EAM (force field) run on L12 Co3Pd finished: unit cell volume (4 atoms) = 49.07 Å³, volume per atom = 12.27 Å³